Computed values

Crystal  Space group  Method  Remark  Result
RbCr(CO3)2  R-3  r2SCAN+U  -  hull distance 0.0 meV per atom; theoretical density 3.34 g/cm³
palladium oxide Pd7O8  Pm-3  r2SCAN  -  4d orbital population per Pd atom (occupied states) 8.4; centre of gravity of the occupied Pd 4d states with respect to the Fermi energy -3.05 eV; 2p orbital population per O atom (occupied states) 4.9; centre of gravity of the occupied O 2p states with respect to the Fermi energy -4.72 eV
MoCoRu2  P4/mmm  r2SCAN  The state that began with all its spins parallel has moments of quite other sizes, and lies 10 meV per spin above this order in r2SCAN, which is far less than in the model. So its spins don't follow the model, and none of these values can be relied on  antiferromagnetic ordering temperature 155 K; mean-field critical temperature 216 K; total magnon bandwidth W_mag 372 meV
Cu8MoS8Se4Sn3  Cm  r2SCANh  -  formation enthalpy -0.4 eV per atom